DFT results

Al$_{3}$Ga$_{3}$Zr$_{2}$ [Pmmm] was studied in DFT-r2SCAN, where its single-crystal elastic constant C11 equals 181 GPa, its single-crystal elastic constant C12 equals 80.3 GPa, its single-crystal elastic constant C13 equals 78.9 GPa, its single-crystal elastic constant C22 equals 172 GPa, its single-crystal elastic constant C23 equals 75.4 GPa and its single-crystal elastic constant C33 equals 141 GPa. Within r2SCAN+rVV10, CrLiP$_{2}$S$_{6}$ [C2/c] is found to have a single-crystal elastic constant C44 of 7.7 GPa, a single-crystal elastic constant C55 of 8.8 GPa, a single-crystal elastic constant C66 of 33.2 GPa, a single-crystal elastic constant C15 of 1.6 GPa, a single-crystal elastic constant C25 of -2.0 GPa and a single-crystal elastic constant C35 of 0.7 GPa. MnNi$_{2}$SbO$_{6}$ [P1] was studied in r2SCAN+U, where its single-crystal elastic constant C44 equals 86.2 GPa, its single-crystal elastic constant C55 equals 96.5 GPa, its single-crystal elastic constant C66 equals 88.2 GPa, its single-crystal elastic constant C14 equals 11.1 GPa, its single-crystal elastic constant C15 equals 2.0 GPa and its single-crystal elastic constant C16 equals 16.2 GPa. PtSiSb [P2$_{1}$/c] was studied in DFT-r2SCAN, where its single-crystal elastic constant C11 equals 248 GPa, its single-crystal elastic constant C12 equals 69.7 GPa, its single-crystal elastic constant C13 equals 76.6 GPa, its single-crystal elastic constant C22 equals 312 GPa, its single-crystal elastic constant C23 equals 62.9 GPa and its single-crystal elastic constant C33 equals 245 GPa. Within DFT-r2SCAN, Sr5Ag2Sn [I4/mcm] is found to have a single-crystal elastic constant C11 of 46.3 GPa, a single-crystal elastic constant C12 of 18.4 GPa, a single-crystal elastic constant C13 of 20.8 GPa, a single-crystal elastic constant C33 of 32.0 GPa, a single-crystal elastic constant C44 of 16.7 GPa and a single-crystal elastic constant C66 of 17.5 GPa. GaTa$_{5}$ [Cmmm] was studied in DFT-r2SCAN, where its single-crystal elastic constant C11 equals 259 GPa, its single-crystal elastic constant C12 equals 143 GPa, its single-crystal elastic constant C13 equals 169 GPa, its single-crystal elastic constant C22 equals 279 GPa, its single-crystal elastic constant C23 equals 162 GPa and its single-crystal elastic constant C33 equals 256 GPa. NiMnO$_{4}$B [Pc] was studied in r2SCAN+U, where its single-crystal elastic constant C44 equals 101 GPa, its single-crystal elastic constant C55 equals 59.7 GPa, its single-crystal elastic constant C66 equals 49.6 GPa, its single-crystal elastic constant C15 equals 12.8 GPa, its single-crystal elastic constant C25 equals 0.9 GPa and its single-crystal elastic constant C35 equals 22.7 GPa. Al$_{4}$IrYSi$_{2}$ [P4/mmm] was studied in DFT-r2SCAN, where its single-crystal elastic constant C11 equals 177 GPa, its single-crystal elastic constant C12 equals 78.3 GPa, its single-crystal elastic constant C13 equals 79.1 GPa, its single-crystal elastic constant C33 equals 177 GPa, its single-crystal elastic constant C44 equals 58.4 GPa and its single-crystal elastic constant C66 equals 25.6 GPa. Hf5Zr5Sn6 [Amm2] was studied in DFT-r2SCAN, where its single-crystal elastic constant C44 equals 45.8 GPa, its single-crystal elastic constant C55 equals 53.7 GPa and its single-crystal elastic constant C66 equals 53.2 GPa. Within DFT-r2SCAN, GaRh$_{2}$YCa [Imm2] is found to have a single-crystal elastic constant C11 of 167 GPa, a single-crystal elastic constant C12 of 94.0 GPa, a single-crystal elastic constant C13 of 71.2 GPa, a single-crystal elastic constant C22 of 176 GPa, a single-crystal elastic constant C23 of 43.6 GPa and a single-crystal elastic constant C33 of 136 GPa. AuPt$_{9}$Zr$_{2}$ [P4/mmm] was studied in DFT-r2SCAN, where its single-crystal elastic constant C11 equals 312 GPa, its single-crystal elastic constant C12 equals 200 GPa, its single-crystal elastic constant C13 equals 191 GPa, its single-crystal elastic constant C33 equals 313 GPa, its single-crystal elastic constant C44 equals 93.8 GPa and its single-crystal elastic constant C66 equals 112 GPa. Within DFT-r2SCAN, Ho3CuSnS7 [P63] is found to have a single-crystal elastic constant C11 of 118 GPa, a single-crystal elastic constant C12 of 43.5 GPa, a single-crystal elastic constant C13 of 49.1 GPa, a single-crystal elastic constant C33 of 85.2 GPa and a single-crystal elastic constant C44 of 31.6 GPa. In$_{4}$Rh$_{2}$Zr$_{5}$ [Pbam] was studied in DFT-r2SCAN, where its single-crystal elastic constant C44 equals 72.5 GPa, its single-crystal elastic constant C55 equals 62.0 GPa and its single-crystal elastic constant C66 equals 59.2 GPa. ZnCd$_{2}$Te$_{2}$Se [Cmc2$_{1}$] was studied in r2SCAN+rVV10 and r2SCAN, where its single-crystal elastic constant C44 equals 14.0 GPa, its single-crystal elastic constant C55 equals 14.0 GPa and its single-crystal elastic constant C66 equals 15.9 GPa. Al$_{3}$Pd$_{2}$Ti$_{3}$ [Immm] was studied in DFT-r2SCAN, where its single-crystal elastic constant C44 equals 99.9 GPa, its single-crystal elastic constant C55 equals 93.5 GPa and its single-crystal elastic constant C66 equals 83.9 GPa. Within DFT-r2SCAN, CrTi$_{3}$B$_{4}$ [Pmmm] is found to have a single-crystal elastic constant C44 of 188 GPa, a single-crystal elastic constant C55 of 198 GPa and a single-crystal elastic constant C66 of 232 GPa. Al$_{4}$CuPt$_{3}$Ca$_{2}$ [P$\bar{4}$m2] was studied in DFT-r2SCAN, where its single-crystal elastic constant C11 equals 137 GPa, its single-crystal elastic constant C12 equals 71.5 GPa, its single-crystal elastic constant C13 equals 101 GPa, its single-crystal elastic constant C33 equals 141 GPa, its single-crystal elastic constant C44 equals 23.7 GPa and its single-crystal elastic constant C66 equals 22.0 GPa. Within DFT-r2SCAN, Zn$_{6}$AuPt$_{2}$ [C2/m] is found to have a single-crystal elastic constant C46 of 7.2 GPa. Y2CoRhZn [Imm2] was studied in DFT-r2SCAN, where its single-crystal elastic constant C44 equals 23.7 GPa, its single-crystal elastic constant C55 equals 39.4 GPa and its single-crystal elastic constant C66 equals 33.2 GPa. Ca2Ti2SnO8 [C2/m] was studied in DFT-r2SCAN, where its single-crystal elastic constant C11 equals 189 GPa, its single-crystal elastic constant C12 equals 60.2 GPa, its single-crystal elastic constant C13 equals 94.1 GPa, its single-crystal elastic constant C22 equals 226 GPa, its single-crystal elastic constant C23 equals 122 GPa and its single-crystal elastic constant C33 equals 246 GPa. Within DFT-r2SCAN, Rh$_{9}$MoV$_{2}$ [R3m] is found to have a single-crystal elastic constant C11 of 501 GPa, a single-crystal elastic constant C12 of 175 GPa, a single-crystal elastic constant C13 of 165 GPa, a single-crystal elastic constant C33 of 541 GPa, a single-crystal elastic constant C44 of 123 GPa and a single-crystal elastic constant C14 of -11.7 GPa. HfTaGa [Fmmm] was studied in DFT-r2SCAN, where its single-crystal elastic constant C11 equals 305 GPa, its single-crystal elastic constant C12 equals 108 GPa, its single-crystal elastic constant C13 equals 82.4 GPa, its single-crystal elastic constant C22 equals 293 GPa, its single-crystal elastic constant C23 equals 92.4 GPa and its single-crystal elastic constant C33 equals 314 GPa. Within DFT-r2SCAN, Sn$_{6}$Au$_{2}$Mn [Immm] is found to have a single-crystal elastic constant C44 of 12.4 GPa, a single-crystal elastic constant C55 of 18.7 GPa and a single-crystal elastic constant C66 of 9.4 GPa. Within r2SCAN+U, Sr5Fe4MoO15 [C2/m] is found to have a single-crystal elastic constant C11 of 276 GPa, a single-crystal elastic constant C12 of 105 GPa, a single-crystal elastic constant C13 of 102 GPa, a single-crystal elastic constant C22 of 290 GPa, a single-crystal elastic constant C23 of 87.8 GPa and a single-crystal elastic constant C33 of 295 GPa. Within DFT-r2SCAN, CuLa$_{3}$O$_{6}$ [P2/m] is found to have a single-crystal elastic constant C11 of 196 GPa, a single-crystal elastic constant C12 of 91.3 GPa, a single-crystal elastic constant C13 of 107 GPa, a single-crystal elastic constant C22 of 284 GPa, a single-crystal elastic constant C23 of 55.9 GPa and a single-crystal elastic constant C33 of 191 GPa. Within DFT-r2SCAN, Pt$_{2}$PdMgO$_{6}$ [Cmmm] is found to have a single-crystal elastic constant C11 of 345 GPa, a single-crystal elastic constant C12 of 142 GPa, a single-crystal elastic constant C13 of 119 GPa, a single-crystal elastic constant C22 of 356 GPa, a single-crystal elastic constant C23 of 141 GPa and a single-crystal elastic constant C33 of 367 GPa. IrRhY$_{2}$ [P4/mmm] was studied in DFT-r2SCAN, where its single-crystal elastic constant C11 equals 184 GPa, its single-crystal elastic constant C12 equals 87.1 GPa, its single-crystal elastic constant C13 equals 111 GPa, its single-crystal elastic constant C33 equals 164 GPa, its single-crystal elastic constant C44 equals 47.0 GPa and its single-crystal elastic constant C66 equals 20.1 GPa. Within DFT-r2SCAN, BiCa$_{4}$PO [I4mm] is found to have a single-crystal elastic constant C11 of 112 GPa, a single-crystal elastic constant C12 of 30.0 GPa, a single-crystal elastic constant C13 of 25.0 GPa, a single-crystal elastic constant C33 of 93.8 GPa, a single-crystal elastic constant C44 of 35.0 GPa and a single-crystal elastic constant C66 of 42.8 GPa. Within r2SCAN+rVV10 and r2SCAN, Sr$_{2}$P$_{7}$I [P2$_{1}$3] is found to have a single-crystal elastic constant C11 of 41.1 GPa, a single-crystal elastic constant C12 of 30.9 GPa and a single-crystal elastic constant C44 of 21.1 GPa. BiSnAu$_{4}$La$_{2}$ [P$\bar{3}$m1] was studied in DFT-r2SCAN, where its single-crystal elastic constant C11 equals 115 GPa, its single-crystal elastic constant C12 equals 84.2 GPa, its single-crystal elastic constant C13 equals 61.9 GPa, its single-crystal elastic constant C33 equals 95.9 GPa, its single-crystal elastic constant C44 equals 30.5 GPa and its single-crystal elastic constant C14 equals -2.3 GPa. Ga$_{3}$IrSr$_{4}$ [Pmm2] was studied in DFT-r2SCAN, where its single-crystal elastic constant C11 equals 90.1 GPa, its single-crystal elastic constant C12 equals 18.7 GPa, its single-crystal elastic constant C13 equals 21.5 GPa, its single-crystal elastic constant C22 equals 59.2 GPa, its single-crystal elastic constant C23 equals 29.1 GPa and its single-crystal elastic constant C33 equals 48.7 GPa. Ti$_{8}$C$_{2}$N [C2/m] was studied in DFT-r2SCAN, where its single-crystal elastic constant C46 equals -6.2 GPa.